Cd4In2O7 (cadmium indium oxide) [P6_3/mmc, hexagonal] by r2SCAN → net magnetic moment μ 0.00 μB per atom
intermetallic Ba2Sr3Zn7 [P-62m, hexagonal] by r2SCAN → net magnetic moment μ 0.04 μB per atom
intermetallic Hf2V3Al [R-3m, rhombohedral] by r2SCAN → net magnetic moment μ 0.00 μB per atom
SrCrNiP2 (strontium chromium nickel phosphide) [I-4m2, tetragonal] by r2SCAN → net magnetic moment μ 0.40 μB per atom
CaYZnSbTe2 [R-3m, rhombohedral] by r2SCAN → net magnetic moment μ 0.00 μB per atom
VOF2 [Imm2], sheet, 2 layers by BEEF-vdW → net magnetic moment μ 0.25 μB per atom
NiAlF5 [Immm] by r²SCAN+U → net magnetic moment μ 0.00 μB per atom
intermetallic MnRh5Au2 [I4/mmm, tetragonal] by HSE06 (remark: not the ground state) → net magnetic moment μ 0.49 μB per atom